Ir8Li3ZnGe4 (iridium lithium zinc germanide) [I4/mmm, tetragonal] by HSE06 hybrid DFT => calculated electronic band gap 0.00 eV
BaNiAs (barium nickel arsenide) [Pnma, orthorhombic] by r2SCAN+rVV10 => Ni–As nearest-neighbor distance 2.31 Å, Ba–Ni nearest-neighbor distance 3.09 Å
Hg3SeTe2 [I-4m2, tetragonal] by DFT (PBEsol) => average volume per atom 32.5 A^3/atom
Pb3TiO5 (lead titanium oxide) [P21, monoclinic], holes by r2SCAN with spin–orbit coupling => Seebeck coefficient α for a doping density of 1e+18/cm³ at 300 K 547 μV K⁻¹, Seebeck coefficient α for a doping density of 1e+19/cm³ at 300 K 350 μV K⁻¹, Seebeck coefficient α for a doping density of 1e+20/cm³ at 300 K 166 μV K⁻¹, Seebeck coefficient α for a doping density of 1e+21/cm³ at 300 K 56 μV K⁻¹
LaNi2PtB [Imma] by r2SCAN meta-GGA => 5d-projected electron count per Pt site in the occupied bands 8.8, normalized first moment of the occupied Pt 5d projected density of states about EF -3.94 eV, 2p-projected electron count per B site in the occupied bands 2.7, normalized first moment of the occupied B 2p projected density of states about EF -4.37 eV
α-Mg2C3, ε_biax = -3.6% in the (001) plane, all other strains zero by r2SCAN meta-GGA => lowest zone-centre optic mode frequency (negative when imaginary) 97.53 cm-1, mean clamped-ion dielectric constant 5.208, n∞ (orientational average) 2.282
raspite (PbWO4) [P21/c, monoclinic] by r2SCAN+U => modulus of rigidity 29 GPa, Young's modulus E 75 GPa
MgRuIrSn [F-43m] by r2SCAN meta-GGA (remark: metallic, and in good metals electrons carry most of the heat) => electronic thermal conductivity from the Wiedemann–Franz law at 300 K 210 W m⁻¹ K⁻¹, B/G ratio 1.79, longitudinal wave speed cL 5.31 km s⁻¹, shear sound velocity 3.00 km s⁻¹, average speed of sound 3.34 km s⁻¹, characteristic Debye temperature Θ 398 K, glass limit of κ_lat 1.0 W m⁻¹ K⁻¹